| compound | symmetry | theory | net magnetization [μ_B/atom] |
|---|---|---|---|
| CrPt6Bi | P4/mmm | optB88-vdW | 0.44 |